{"formula": "Sc12Ni6Bi", "sg": "Im-3", "xc": "r²SCAN", "bare conduction-electron plasma energy E_p [eV]": 1.73, "first (lowest) plasmon energy [eV]": 13.58, "solar energy absorption of an opaque layer [%]": 45, "daylight transmission at 10 nm thickness [%]": 23, "average interband ε₂ between 800 and 2500 nm": 36}